Simulation summary

LaAuGa₆ (P4/mmm) | WC | unit cell volume (Z = 1) 156.6 Å³
PdCrO₂ (R-3m) | MACE-MPA-0 (machine-learned potential) (remark: not the ground state) | unit cell volume (hexagonal axes) 144.3 Å³ | number of formula units Z 3
CaPt₅ (P6/mmm) | WC | cell volume V 107.9 Å³ | number of atoms in the cell 6
Al₂CoCu₂ (Fmmm) | GGA-PBEsol | unit cell volume (Z = 4) 236.9 Å³ | volume per atom 11.85 Å³